DFT results

r2SCAN meta-GGA predicts that tetragonal ZnMn2Ge in P4/mmm has a principal component of the electric field gradient at the manganese site of 4.71 ×10²¹ V/m², an EFG asymmetry parameter η at the Mn site of 0.48, a Mn quadrupolar coupling magnitude of 37.6 MHz, a highest nuclear quadrupole resonance frequency of manganese of 10.8 MHz, a principal component of the electric field gradient at the zinc site of -4.61 ×10²¹ V/m² and an EFG asymmetry parameter η at the Zn site of 0.00.
r2SCAN+rVV10 gives monoclinic NaCl5 in Cm a principal component of the electric field gradient at the sodium site of 1.02 ×10²¹ V/m², an EFG asymmetry parameter η at the Na site of 0.96, a Na quadrupolar coupling magnitude of 2.58 MHz and a highest nuclear quadrupole resonance frequency of sodium of 1.47 MHz.
r2SCAN meta-GGA predicts that tetragonal NbSe4 in P4/mcc has a principal component of the electric field gradient at the niobium site of -2.37 ×10²¹ V/m², an EFG asymmetry parameter η at the Nb site of 0.00, a Nb quadrupolar coupling magnitude of 18.3 MHz, a highest nuclear quadrupole resonance frequency of niobium of 3.06 MHz, a principal component of the electric field gradient at the selenium site of 38.0 ×10²¹ V/m² and an EFG asymmetry parameter η at the Se site of 0.14.
r2SCAN+rVV10 predicts that triclinic C24H22N8O8Zn in P-1 has a principal component of the electric field gradient at the zinc site of -7.72 ×10²¹ V/m², an EFG asymmetry parameter η at the Zn site of 0.72, a Zn quadrupolar coupling magnitude of 22.8 MHz and a highest nuclear quadrupole resonance frequency of zinc of 6.31 MHz.
r2SCAN meta-GGA gives tetragonal Al2Cu2Zr in P4/nmm a principal component of the electric field gradient at the zirconium site of 4.55 ×10²¹ V/m², an EFG asymmetry parameter η at the Zr site of 0.00, a Zr quadrupolar coupling magnitude of 19.4 MHz and a highest nuclear quadrupole resonance frequency of zirconium of 5.81 MHz.
r2SCAN meta-GGA predicts that orthorhombic Ga5ZnNi6 in Cmmm has a principal component of the electric field gradient at the zinc site of 0.12 ×10²¹ V/m², an EFG asymmetry parameter η at the Zn site of 0.20, a Zn quadrupolar coupling magnitude of 0.367 MHz and a highest nuclear quadrupole resonance frequency of zinc of 0.109 MHz.
r2SCAN meta-GGA predicts that rhombohedral InAg6Mg8 in R-3 has a principal component of the electric field gradient at the silver site of 2.71 ×10²¹ V/m², an EFG asymmetry parameter η at the Ag site of 0.05, a principal component of the electric field gradient at the indium site of 15.2 ×10²¹ V/m², an EFG asymmetry parameter η at the In site of 0.00, an In quadrupolar coupling magnitude of 283 MHz and a highest nuclear quadrupole resonance frequency of indium of 47.1 MHz.
r2SCAN+rVV10 gives rhombohedral YNaTe2 in R-3m a principal component of the electric field gradient at the sodium site of -0.043 ×10²¹ V/m², an EFG asymmetry parameter η at the Na site of 0.00, a Na quadrupolar coupling magnitude of 0.108 MHz, a highest nuclear quadrupole resonance frequency of sodium of 0.054 MHz, a principal component of the electric field gradient at the yttrium site of -0.21 ×10²¹ V/m² and an EFG asymmetry parameter η at the Y site of 0.00.
r2SCAN meta-GGA gives La2FeGe3 in Fmmm a principal component of the electric field gradient at the iron site of 7.44 ×10²¹ V/m² and an EFG asymmetry parameter η at the Fe site of 0.45.
r2SCAN+rVV10 predicts that trigonal Mo2WTe4Se2 in P3m1 has a principal component of the electric field gradient at the tungsten site of -20.8 ×10²¹ V/m² and an EFG asymmetry parameter η at the W site of 0.00.
r2SCAN+U gives trigonal Mo2PuKO8 in P-3m1 a principal component of the electric field gradient at the potassium site of -2.38 ×10²¹ V/m², an EFG asymmetry parameter η at the K site of 0.00, a K quadrupolar coupling magnitude of 3.46 MHz, a highest nuclear quadrupole resonance frequency of potassium of 1.73 MHz, a principal component of the electric field gradient at the molybdenum site of -0.018 ×10²¹ V/m² and an EFG asymmetry parameter η at the Mo site of 0.31.
r2SCAN+rVV10 gives C16H15NO2S in P-1 a principal component of the electric field gradient at the nitrogen site of -7.13 ×10²¹ V/m², an EFG asymmetry parameter η at the N site of 0.73, a N quadrupolar coupling magnitude of 3.52 MHz, a highest nuclear quadrupole resonance frequency of nitrogen of 3.28 MHz, a principal component of the electric field gradient at the sulfur site of 20.8 ×10²¹ V/m² and an EFG asymmetry parameter η at the S site of 0.41.
r2SCAN meta-GGA predicts that tetragonal Pd6As in P4/mmm has a principal component of the electric field gradient at the arsenic site of 1.26 ×10²¹ V/m², an EFG asymmetry parameter η at the As site of 0.00, an As quadrupolar coupling magnitude of 9.45 MHz and a highest nuclear quadrupole resonance frequency of arsenic of 4.73 MHz.
r2SCAN+rVV10 predicts that K2AgInCl6 in P21/c has a principal component of the electric field gradient at the potassium site of -0.62 ×10²¹ V/m², an EFG asymmetry parameter η at the K site of 0.35, a K quadrupolar coupling magnitude of 0.909 MHz, a highest nuclear quadrupole resonance frequency of potassium of 0.464 MHz, a principal component of the electric field gradient at the silver site of 1.24 ×10²¹ V/m² and an EFG asymmetry parameter η at the Ag site of 0.64.
r2SCAN+rVV10 predicts that tetragonal Sr2OSe in P4/nmm has a principal component of the electric field gradient at the oxygen site of -0.91 ×10²¹ V/m², an EFG asymmetry parameter η at the O site of 0.00, an O quadrupolar coupling magnitude of 0.564 MHz, a highest nuclear quadrupole resonance frequency of oxygen of 0.169 MHz, a principal component of the electric field gradient at the selenium site of -2.70 ×10²¹ V/m² and an EFG asymmetry parameter η at the Se site of 0.00.
r2SCAN meta-GGA predicts that Ta3NbAu in P-1 has a principal component of the electric field gradient at the niobium site of 6.17 ×10²¹ V/m², an EFG asymmetry parameter η at the Nb site of 0.80, a Nb quadrupolar coupling magnitude of 47.7 MHz and a highest nuclear quadrupole resonance frequency of niobium of 7.52 MHz.